DFT results

- K6AgF12 [R-3, No. 148]: r²SCAN E_VBM − E_VBM(opposite spin) 0.98 eV, energy of the other spin channel's band edge above the conduction band minimum 1.08 eV
- MnSb2O6 [P321, No. 150]: r²SCAN+U E_VBM − E_VBM(opposite spin) 0.17 eV, energy of the other spin channel's band edge above the conduction band minimum 0.09 eV
- NiMn2I6 [C2/m, No. 12]: r²SCAN+U+rVV10 E_VBM − E_VBM(opposite spin) 0.37 eV, energy of the other spin channel's band edge above the conduction band minimum 1.21 eV
- MgNbF6 [C2/m, No. 12]: r²SCAN E_VBM − E_VBM(opposite spin) 5.38 eV, energy of the other spin channel's band edge above the conduction band minimum 0.48 eV